First-principles data

We ran WC on Ag (R-3m) (remark: doubtful) and found that its avg. Fermi velocity vF is 13.03 10⁵ m/s.

We ran HISS on In2PtAg (P4/mmm) (remark: doubtful) and found that its avg. Fermi velocity vF is 11.27 10⁵ m/s.

When Au2MgSn (P4/mmm) is calculated with r2SCAN (remark: doubtful), the avg. Fermi velocity vF is 11.98 10⁵ m/s, the ħω_p (directional average) is 8.798 eV, the Drude plasma energy ħω_p along the c axis is 9.839 eV and the bulk resistivity × MFP, c direction is 7.304 10⁻¹⁶ Ω m².

We ran TASK on AuInSc2 (P4/mmm) (at 1 gigapascals) (remark: doubtful) and found that its avg. Fermi velocity vF is 4.795 10⁵ m/s.

We ran HSE06 on Cu3Mg (Pm-3m) (remark: doubtful) and found that its avg. Fermi velocity vF is 13.96 10⁵ m/s.

We ran r2SCAN on L10 FeNi (biaxial ε∥ = +1.5%, (110) plane) (remark: doubtful) and found that its avg. Fermi velocity vF is 5.028 10⁵ m/s.

When AuNi2Si (P4/mmm) (lattice parameters set to Ni2AuGa values) is calculated with r2SCAN, the avg. Fermi velocity vF is 3.369 10⁵ m/s, the spin polarisation of the electronic states near the Fermi level is 2.92 %, the ħω_p (directional average) is 4.601 eV, the ab-plane unscreened plasma frequency is 4.728 eV and the ρ0λ averaged over transport directions is 9.504 10⁻¹⁶ Ω m².

When AlAuPt2 (P4/mmm) is calculated with r2SCAN (remark: doubtful), the avg. Fermi velocity vF is 10.58 10⁵ m/s.

We ran HSE06 on AlGaNbTi (Pmmm) and found that its avg. Fermi velocity vF is 6.476 10⁵ m/s, its polycrystalline shear modulus in the Voigt-Reuss-Hill approximation is 73.58 GPa, its aggregate Young's modulus Y (VRH) is 188.5 GPa, its Poisson's ratio from the Hill-averaged bulk and shear moduli is 0.281, its longitudinal sound velocity vl (polycrystalline) is 6.259 km s⁻¹ and its transverse wave speed cT in a polycrystalline solid is 3.454 km s⁻¹.

We ran LAK on L12 AgPt3 (Pm-3m) (uniaxial strain ε = -1% along [110]) and found that its avg. Fermi velocity vF is 4.081 10⁵ m/s, its strain-induced change in total energy is 0.716 meV atom⁻¹ and its σ_uniaxial (tensile > 0) is -1.487 GPa.

When BaGeSb (P-6m2) (on the lattice of BaGeAs) is calculated with PBEsol (remark: doubtful), the avg. Fermi velocity vF is 6.656 10⁵ m/s.

When AgMgSr2 (P4/mmm) is calculated with SG4 (remark: doubtful), the avg. Fermi velocity vF is 4.039 10⁵ m/s.

We ran rVV10 on LiGa2Ge (P4/mmm) (remark: doubtful) and found that its avg. Fermi velocity vF is 12.60 10⁵ m/s.

We ran PBEsol on Ba2SrNa (F-43m) (remark: doubtful) and found that its avg. Fermi velocity vF is 2.479 10⁵ m/s.

We ran BEEF-vdW on GaMn2Re (Fm-3m) and found that its avg. Fermi velocity vF is 2.434 10⁵ m/s, its polycrystalline shear modulus in the Voigt-Reuss-Hill approximation is 109.3 GPa, its aggregate Young's modulus Y (VRH) is 287.0 GPa, its elastic modulus C11 is 370.2 GPa, its elastic modulus C12 is 197.2 GPa and its elastic modulus C44 is 127.9 GPa.

We ran optB88-vdW on AuInSb2 (Cmmm) (remark: doubtful) and found that its avg. Fermi velocity vF is 7.020 10⁵ m/s.